Computed values

When RbFeCr2O8 in Pnma is calculated with r2SCAN+U, the average Bader charge of Rb is 0.91 e, the average Bader charge of Fe is 2.04 e, the average Bader charge of Cr is 2.21 e and the average Bader charge of O is -0.92 e.
When Mg2BN2Cl in Pbca is calculated with DFT-r2SCAN, the average Bader charge of Mg is 1.73 e, the average Bader charge of B is 2.19 e, the average Bader charge of N is -2.37 e and the average Bader charge of Cl is -0.91 e.
When Ca2ScWO6 in P21/c is calculated with r2SCAN+U, the average Bader charge of Ca is 1.60 e, the average Bader charge of Sc is 2.09 e, the average Bader charge of W is 2.86 e and the average Bader charge of O is -1.36 e.
We ran DFT-r2SCAN on CuSbS in Pnma and found that its average Bader charge of Cu is 0.44 e, its average Bader charge of Sb is 0.39 e and its average Bader charge of S is -0.83 e.